crystal; space group; theory; result
CaSi6N8; Imm2, #44; PET-OMat-S (machine-learned potential); "unit cell volume 360.3 Å³; number of atoms in the cell 30; volume per atom 12.01 Å³"
CoSnNi6; P4/mmm, #123; DFT-r2SCAN; "unit cell volume 186.4 Å³; number of atoms in the cell 16"